Simulation summary

Crystal	Space group	System	Functional	Remark	Result
Zr2Si5C7	R3m, No. 160	-	PET-OMat-S (machine-learned potential)	without LO-TO splitting	highest-frequency Γ mode without LO–TO splitting 883 cm^-1
Pb2PaMoO6	C2/m	-	HSE06	-	computed minimum direct band gap 1.09 eV
GaAl2PAs2	P3m1, No. 156	at 2 GPa	HSE06	-	computed VBM–CBM gap 1.91 eV
SrScTiPt2	I-4m2, No. 119	-	r2SCAN	-	average Bader volume per Sr atom 19.2 Å3; average Bader volume per Sc atom 11.5 Å3; average Bader volume per Ti atom 12.6 Å3; average Bader volume per Pt atom 33.6 Å3
Sc3Rh2Ga9	Immm, No. 71	-	r2SCAN	-	V_zz at the Rh nucleus -2.32 ×10²¹ V/m²; EFG asymmetry parameter η at the Rh site 0.77
Cr3Fe3Si2P	P-62m	double counting: fixed, bands: r2scan, kelvin: 600	r²SCAN+DMFT at 600 K with a fixed double counting, paramagnetic	-	paramagnetic DMFT band gap 0.0 eV; local magnetic moment at long times in dynamical mean-field theory 1.53 Bohr magnetons; equal-time local moment from DMFT 2.42 Bohr magnetons
ReSTe	F-43m, No. 216	-	LDA	-	computed VBM–CBM gap 0.00 eV
AgAsTeO6	P-31c	at 600 K	r2SCAN	-	lattice thermal conductivity 2.2 W/m-K; κ_L (isotopically pure) 2.2 W/m-K; lattice thermal conductivity at a crystallite size of 100 nm 2.1 W/m-K; thermal diffusivity of the lattice 0.76 mm²/s; volumetric heat capacity at constant volume 2.94 MJ/(m³ K); mode-heat-capacity-weighted average anharmonic linewidth as a percentage of frequency 3.5
ZrSn2	Fddd, No. 70	-	PBEsol + spin-orbit coupling	-	temperature coefficient of resistance (TCR) at room temperature 0.36 % per K; electrical resistivity at 77 K 2.6 micro-ohm cm; electrical resistivity ρ at room temperature of a 8 nm wire oriented along the most favourable of the three axes 33 micro-ohm cm; current-weighted electron mean free path at room temperature 13 nm; Drude lifetime τ_D at room temperature 15 fs; Wiedemann–Franz electronic thermal conductivity at room temperature 47 W/m-K
Ba8Bi4OF2	I4/mmm, No. 139	(101) face, terminated by Ba over Bi, Ba and F, from the bulk band edges	r²SCAN+rVV10	-	surface IP 2.56 eV
2H-WSe2	P6_3/mmc, No. 194	P at the W position	HSE06	-	ZPL energy for electron capture by the 0 charge state 0.99 eV; lattice relaxation energy for electron capture by the 0 charge state 0.04 eV; luminescence band maximum for radiative capture of an electron by the defect with charge 0 0.95 eV; emission linewidth at room temperature for electron capture by the 0 charge state 0.11 eV
Hf2NiCu3In2	P3m1, No. 156	-	r2SCAN	-	In 5s electron count per atom (filled states) 1.2; centroid of the occupied In 5s PDOS (E_F = 0) -6.58 eV; In 5p electron count per atom (filled states) 2.7; centroid of the occupied In 5p PDOS (E_F = 0) -3.16 eV
K3Sn(CO3)(PO4)	P2_1/m, No. 11	-	r2SCAN	-	K 3p electron count per atom (filled states) 6.0; band center ε_3p − E_VBM of occupied K states -12.80 eV; Sn 5s electron count per atom (filled states) 1.6; band center ε_5s − E_VBM of occupied Sn states -3.80 eV; Sn 5p electron count per atom (filled states) 1.2; band center ε_5p − E_VBM of occupied Sn states -3.11 eV
Sn3Ge4	C2/m, No. 12	(100) face, d_slab = 14.1 Å, hydrogen termination	r2SCAN	-	surface energy γ relative to the bulk crystal and gas-phase H2 0.411 J m-2
LiNbO3-type MgTiO3	-	-	r2SCAN	-	electron DOS effective mass 12 m_0; N_c at room temperature 1e+21 cm^-3; energy distance from the lowest conduction band to the next 0.00 eV; hole mass 2.4 m_0; m_h* (DOS) 5.6 m_0; 300 K effective density of valence-band states N_V 3.3e+20 cm^-3
C8H11N3O3S	P-1, No. 2	-	r²SCAN+rVV10	-	N 2p electron count per atom (filled states) 3.6; band center ε_2p − E_VBM of occupied N states -4.11 eV; S 3p electron count per atom (filled states) 1.6; band center ε_3p − E_VBM of occupied S states -7.11 eV